| Formula | Space group | Functional | Result |
|---|---|---|---|
| Ac₆CrGe₂S₁₄ | P1 | r2SCAN+rVV10 | principal EFG component Vzz at the Cr site -4.79 ×10²¹ V/m²; quadrupole asymmetry parameter for chromium 0.05; size of the Cr NMR quadrupolar coupling CQ 17.4 MHz; maximum chromium nuclear quadrupole resonance (NQR) frequency 8.70 MHz |
| Sr₂Rh₃Zn | R-3m | r²SCAN | principal EFG component Vzz at the Zn site -7.66 ×10²¹ V/m²; quadrupole asymmetry parameter for zinc 0.00; size of the Zn NMR quadrupolar coupling CQ 22.6 MHz; maximum zinc nuclear quadrupole resonance (NQR) frequency 6.78 MHz |